DFT results

I-copper tungsten sulfide in #121, point defect H$_\text{i}$, at the allowed chemical potentials that minimize its formation energy | r²SCAN+rVV10 with HSE06 band edges | midgap formation energy: 1.77 eV
rhombohedral NaBiTe$_{2}$ in #166 | GGA-PBEsol (remark: doubtful: it relaxed to a cell whose proportions differ from the given one's by over 8%) | one-third of the trace of the high-frequency dielectric tensor: 14.00 | polarization-averaged long-wavelength refractive index: 3.741
PtAgZn4 in C2/m | r²SCAN | bulk modulus B: 125 GPa
orthorhombic BaBe$_{2}$(BO$_{3}$)$_{2}$ in #70, conduction-band electrons | r²SCAN + SOC | maximum PF/τ at 300 K: 7.6 ×10¹⁰ W/(m K² s) | maximum PF/τ at 600 K: 23 ×10¹⁰ W/(m K² s) | maximum PF/τ at 900 K: 36 ×10¹⁰ W/(m K² s)
cubic distrontium germanide (Sr$_{2}$Ge) in #225 | r²SCAN | formation energy: -0.6 eV atom⁻¹
tetragonal RhPt$_{4}$Al$_{5}$ in #83 | r²SCAN (remark: doubtful) | N(E) within ~0.2 eV of E$_{F}$: 0.297 states/eV per atom
monoclinic CuCrTiS$_{4}$ in #10 | r²SCAN | PDOS(E$_{F}$) of copper 3d orbitals per eV per atom of Cu: 0.027 | PDOS(E$_{F}$) of chromium 3d orbitals per eV per atom of Cr: 0.006 | PDOS(E$_{F}$) of titanium 3d orbitals per eV per atom of Ti: 0.043 | PDOS(E$_{F}$) of sulfur 3p orbitals per eV per atom of S: 0.013
monoclinic BaCd$_{2}$CoF$_{8}$ in #10 | r²SCAN+U | electron effective mass m*: 0.52 m_0
C14H17NO3 in Cc | r²SCAN+rVV10 | H–O nearest-neighbor distance: 1.00 Å | H–N nearest-neighbor distance: 1.02 Å | C–H nearest-neighbor distance: 1.08 Å | C–O nearest-neighbor distance: 1.24 Å | minimum C–C interatomic distance: 1.39 Å
triclinic strontium germanate (SrGeO$_{3}$) in #2, point defect Cl$_\text{O}$, 2i site at (0.42, 0.1, 0.84), under the growth conditions most favorable for the defect | r²SCAN with HSE06 band edges | E$_{f}$(q = +1, E$_{F}$ = E$_{VBM}$): -1.45 eV | E$_{f}$(q = 0, E$_{F}$ = E$_{VBM}$): 2.83 eV | E$_{f}$(q = -1, E$_{F}$ = E$_{VBM}$): 6.28 eV
tetragonal europium orthovanadate (EuVO$_{4}$) in #88 | r²SCAN shifted to the HSE06 gap | threshold energy for direct absorption of 1 per micrometer: 2.98 eV | calculated absorption onset energy minus bandgap: 0.00 eV | threshold energy for direct absorption of 10 per micrometer: 3.01 eV | direct-transition absorption coefficient α(589 nm): 0.00 per μm | limiting efficiency of a 0.5-micrometre-thick solar cell based on the direct absorption spectrum: 4.8 %
TiPt8 on ZnO(10-10) | r²SCAN with HSE06 band edges (remark: this method failed its lab check) | barrier height Φ$_{Bn}$: -0.16 eV | barrier height Φ$_{Bp}$: 2.66 eV
monoclinic SrPtAs$_{2}$ in #10 | r²SCAN | ρλ along the worst axis: 108 ×10⁻¹⁶ Ω m²
monoclinic BeZn$_{2}$Te$_{2}$Se in #8 | PET-OMAD-S+D3(BJ) (machine-learned potential) | isotropic aggregate V$_{S}$: 2.242 km/s | Debye temperature (elastic): 261.0 K
hexagonal HfPdGe in #189 | r²SCAN | ρλ along the worst axis: 73.4 ×10⁻¹⁶ Ω m²
tetragonal MnFe$_{2}$F$_{6}$ in #136 | r²SCAN+U and HSE06 | total (electronic + ionic) dielectric constant: 7
trigonal AgAuNiSb in #156 | PET-OMat-S (machine-learned potential) | formation energy: 0.2 eV atom⁻¹
Nb$_{4}$N$_{5}$(001) (I4/m)/Cu(100) (Fm$\bar{3}$m) | r²SCAN+rVV10 | work per unit area to separate the interface into two free surfaces: 1.88 J/m² | smallest cross-interface atomic separation: 2.00 Å | V$_{CPD}$: -1.51 eV
BeAlVSiO6 in Pna21 | r²SCAN+U | density ρ: 4.11 g/cm³ | E$_{hull}$ (compound itself excluded from the hull): 53 meV atom⁻¹
monoclinic Hf$_{5}$TiC$_{6}$ in #12 | r²SCAN | bulk modulus B: 245 GPa
trigonal Sn$_{2}$ZrS$_{3}$Te$_{3}$ in #156, under uniaxial strain of -0.8% in the [11$\bar{2}$0] direction | r²SCAN+rVV10 | mean atomic volume: 27 Å3/atom
orthorhombic Ga$_{2}$Al$_{2}$N$_{3}$As in #35, constrained to the Ga$_{2}$Al$_{2}$N$_{3}$P lattice | mTASK (remark: doubtful: the gap is so narrow that the bands may be crossed or inverted) | calculated smallest valence-to-conduction band gap at the same k-point: 0.248 eV
monoclinic Mo$_{2}$Se$_{3}$Te in #6 | r²SCAN | N(E) within ~0.4 eV of E$_{F}$: 0.254 states/eV per atom
monoclinic Al$_{2}$GaB$_{2}$P$_{5}$ in #8, [010] axis strained by +4.5%, remaining dimensions unchanged | GGA-PBEsol | frequency of the lowest Γ-point optical mode (negative values denote imaginary frequencies): 103.8 cm-1
Rh3PtSn in P-1 | r²SCAN | ⟨V$_{Bader}$⟩(Rh): 15.0 Å3 | ⟨V$_{Bader}$⟩(Pt): 16.8 Å3 | ⟨V$_{Bader}$⟩(Sn): 14.2 Å3
orthorhombic SrPdO$_{3}$ in #62 | r²SCAN shifted to the HSE06 gap | refractive index along the a axis at 589 nm: 4.55 | n (E ∥ b, λ = 589 nm): 4.59 | n$_{c}$(589 nm): 4.48
monoclinic C$_{4}$H$_{6}$N$_{4}$ in #15 | r²SCAN+rVV10 | energy above the convex hull: 179 meV atom⁻¹ | cohesive energy of the solid: 4.62 eV atom⁻¹ | density ρ: 1.55 g/cm³
hexagonal LaY$_{6}$Sc$_{2}$ in #189 | r²SCAN | ⟨V$_{Bader}$⟩(La): 44.2 Å3 | ⟨V$_{Bader}$⟩(Y): 29.3 Å3 | ⟨V$_{Bader}$⟩(Sc): 34.2 Å3
cubic Laves phase LaPt$_{2}$(111), Pt-terminated, with La beneath and, on the other side, La-terminated, with 3 Pt beneath | r²SCAN | average surface energy: 1.47 J/m² | half the trace of the mean surface stress tensor (tensile positive): 3.1 N/m
tetragonal Hf$_{2}$CoIr$_{2}$CuGa$_{2}$ in #115 | r²SCAN | Co–Ga nearest-neighbor distance: 2.69 Å | Hf–Co nearest-neighbor distance: 2.69 Å | Hf–Ir nearest-neighbor distance: 2.69 Å | Ir–Ga nearest-neighbor distance: 2.69 Å | Hf–Cu nearest-neighbor distance: 2.70 Å
Ti2V3Si4 in P21/c | r²SCAN | g(E$_{F}$): 0.45 per eV per atom
tetragonal Cs$_{2}$CuAuCl$_{6}$(100) in #139, 3.6 Å thick layer | optB88-vdW | CBM depth below vacuum: 5.1 eV